{"compound": "monoclinic Y-Pt-Ag compound Y4Pt3Ag", "space_group": "Pm, #6", "method": "DFT-r2SCAN", "states at the Fermi level per eV per atom of its element (Y 4d)": 0.78, "states at the Fermi level per eV per atom of its element (Pt 5d)": 0.12, "states at the Fermi level per eV per atom of its element (Ag 4d)": 0.038}
{"compound": "Dy2TiO5", "space_group": "Pnma", "method": "DFT-r2SCAN", "vibrational free energy (50 K) [meV/atom]": 65, "vibrational free energy (100 K) [meV/atom]": 64, "vibrational free energy (200 K) [meV/atom]": 54, "vibrational free energy (298 K) [meV/atom]": 37, "vibrational free energy (600 K) [meV/atom]": -50, "vibrational free energy (1000 K) [meV/atom]": -222}